NaLaZr2O6 [R3, no. 146] by SevenNet-0+D3(BJ) (machine-learned potential) → volume of the unit cell (hexagonal axes) 412.8 Å³, number of atoms in the cell 30
YCuSSe [P3m1, no. 156] by r²SCAN → volume of the unit cell 87.26 Å³, number of atoms in the cell 4, volume per atom 21.82 Å³
Pb3CGe2 [I-4m2, no. 119] by r²SCAN → volume of the unit cell (12 atoms) 326.4 Å³, volume per atom 27.20 Å³
HfCu2In [Fm-3m] by r²SCAN → volume of the unit cell 255.9 Å³, number of formula units Z 4
Hf3Mn2Ag [P4/mmm, no. 123] by LDA → volume of the unit cell 96.09 Å³, number of formula units Z 1
HfTe [P4/nmm, no. 129] by rVV10 → volume of the unit cell (4 atoms) 103.7 Å³
L21 ScAu2Al by r²SCAN → volume of the unit cell (16 atoms) 280.5 Å³, volume per atom 17.53 Å³
In2GaAlN4 [Pm] by PBE → volume of the unit cell 108.1 Å³, number of formula units Z 1, volume per atom 13.51 Å³
Sc4SnSe2S [Imma] by HSE06 → volume of the unit cell (Z = 4) 668.1 Å³, volume per atom 20.88 Å³
LiAlO2 [I41/amd, no. 141] by SCAN+rVV10 → volume of the unit cell (16 atoms) 122.7 Å³
Sr6Bi2PI3 [C2/m] by r²SCAN+rVV10 → volume of the unit cell 919.2 Å³, number of formula units Z 2
MgAl2P2 [P63/mmc, no. 194] by PET-OMAD-S (machine-learned potential) → volume of the unit cell (Z = 2) 193.4 Å³, volume per atom 19.34 Å³